* Cu₃Ti in #225: MACE-MPA-0 (machine-learned potential) (remark: without LO-TO splitting) highest optical phonon frequency at Γ 241 cm^-1
* V₂Cu₅O₁₀ in #14: r2SCAN+U (remark: without LO-TO splitting) highest optical phonon frequency at Γ 983 cm^-1